First-principles data

We ran r2SCAN on ThU3S4 (Cmmm) and found that its unit cell volume is 358.2 Å³, its number of atoms in the cell is 16 and its volume per atom is 22.39 Å³.

When W5B4 (P-4m2) is calculated with r2SCAN, the unit cell volume is 98.73 Å³ and the number of formula units Z is 1.

When alpha-NaCoO2 is calculated with PET-MAD-S 1.6 (machine-learned potential), the unit cell volume (hexagonal axes, Z = 3) is 111.4 Å³.

We ran r2SCAN+U on Rb3Ag2FeF9 (P-3m1) and found that its unit cell volume (Z = 1) is 244.3 Å³.

We ran r2SCAN on Sr3Ga3TaSi2O14 (P321) and found that its unit cell volume (Z = 1) is 303.4 Å³.

We ran r2SCAN on NaAgO (P42/ncm) and found that its unit cell volume (Z = 4) is 180.8 Å³.

We ran optB88-vdW on Sc4SeTe5 (R-3m) and found that its unit cell volume (hexagonal axes) is 880.3 Å³ and its number of formula units Z is 3.

When Ti2PdS6 (P-1) is calculated with r2SCAN+D3(BJ), the unit cell volume is 171.3 Å³ and the number of formula units Z is 1.

When cubic perovskite CsPbBr3 is calculated with HSE06, the unit cell volume is 211.9 Å³, the number of formula units Z is 1 and the volume per atom is 42.39 Å³.

We ran PET-OMat-S (machine-learned potential) on BaCdOSe (Cmcm) and found that its unit cell volume (16 atoms) is 385.8 Å³.

When CuNiV4O12 (P-1) is calculated with r2SCAN+U, the unit cell volume (Z = 1) is 199.4 Å³.

When benitoite-type BaSi4O9 is calculated with r2SCAN, the unit cell volume (28 atoms) is 344.1 Å³.